Calculated properties

Ta2NbN3 (P-62m) by PBEsol -> cell volume 67.26 Å³, number of atoms in the cell 6, volume per atom 11.21 Å³
CrAl₃ (I4/mmm) by PET-OMat-S (machine-learned potential) (remark: not the ground state) -> cell volume (8 atoms) 115.9 Å³
HgBe₂S₂Te (P3m1) by HSE06 -> unit cell volume (12 atoms) 246.9 Å³
Ti₇TaSiC₃ (Cm) by PBEsol -> volume of the conventional unit cell (24 atoms) 345.9 Å³, volume per atom 14.41 Å³
CdHg2 (P6/mmm) by PBE -> unit-cell volume (3 atoms) 78.71 Å³, volume per atom 26.24 Å³
ScNi₄Cu (F4̄3m) by r²SCAN -> volume of the conventional unit cell 294.2 Å³, number of formula units Z 4, volume per atom 12.26 Å³
BaBiAsB₂O₇ (R3) by r²SCAN -> volume of the conventional unit cell (hexagonal axes, 36 atoms) 487.6 Å³, volume per atom 13.54 Å³
Ag₃Cd₃Ga₄Te₁₀ (R32) by r²SCAN+rVV10 -> unit cell volume (hexagonal axes) 3589 Å³, number of atoms in the cell 120
Sr₂MnCoO₆ (P4/mmm) by SevenNet-0 (machine-learned potential) -> unit-cell volume (10 atoms) 116.6 Å³
Pd3S2 (R32) by MACE-MPA-0 (machine-learned potential) -> unit-cell volume (hexagonal axes, 15 atoms) 261.6 Å³
Ba₃Zn₂O₅ (Immm) by HISS -> unit cell volume 332.4 Å³, number of formula units Z 2
Li₄CuHgO₄ (Pmm2) by r²SCAN -> cell volume V (10 atoms) 112.7 Å³
Sr₄CrFeO₆ (C2/m) by r²SCAN -> conventional cell volume (Z = 2) 358.6 Å³
half-Heusler ZrCoBi by PBEsol -> unit cell volume 231.1 Å³, number of atoms in the cell 12
Zr3S2TeSe3 (P1) by rev-vdW-DF2 -> unit cell volume (9 atoms) 227.9 Å³, volume per atom 25.33 Å³
Zr2Ta (P3m1) by PET-MAD-S 1.6 (machine-learned potential) -> unit cell volume 252.8 Å³, number of formula units Z 4
NbNi₂Zn₃ (P4/mmm) by PBEsol -> unit-cell volume (6 atoms) 76.89 Å³
MoSSe (P6̄m2) by PBE+D3(BJ) -> unit-cell volume 110.7 Å³, number of atoms in the cell 6, volume per atom 18.44 Å³
Y2AuGe (Amm2) by PBEsol -> cell volume (8 atoms) 184.0 Å³
In₆Ga₅Sn (C2/m) by r²SCAN -> cell volume 563.5 Å³, number of atoms in the cell 24, volume per atom 23.48 Å³
LuIn (P4/mmm) by r²SCAN -> unit cell volume 49.06 Å³, number of atoms in the cell 2
PoSe₂ (P3̄m1) by vdW-DF-cx -> unit-cell volume 84.36 Å³, number of atoms in the cell 3
Sc4C2As (Cmcm) by PBEsol -> volume of the conventional unit cell 438.2 Å³, number of formula units Z 4
CaNi₄Ge₆ (I4̄2m) by PBEsol -> cell volume (Z = 2) 339.4 Å³
strontium iodide (SrI₂) (R3̄m) by r²SCAN+rVV10 -> unit-cell volume (hexagonal axes) 408.8 Å³, number of formula units Z 3
D024 ZrPd₃ (P6₃/mmc) by EAM (force field) -> conventional cell volume (16 atoms) 274.3 Å³, volume per atom 17.14 Å³
Sc₃AgAl₃Si₂ (P6̄2m) by r²SCAN -> cell volume V (9 atoms) 157.3 Å³
Fe₂PtPdNi₄ (Amm2) by PET-OMat-S (machine-learned potential) -> unit cell volume (16 atoms) 198.1 Å³
MoRe3 (P-6m2) by PET-OMAD-S (machine-learned potential) -> cell volume (4 atoms) 59.19 Å³
Cu2H2OS (Pm) by PBE (remark: doubtful) -> cell volume 71.22 Å³, number of atoms in the cell 6
zinc-blende CdSe (F-43m) by r²SCAN -> unit cell volume 230.9 Å³, number of atoms in the cell 8
RaAu₂O₄ (I4₁/a) by r²SCAN -> unit-cell volume (Z = 4) 449.4 Å³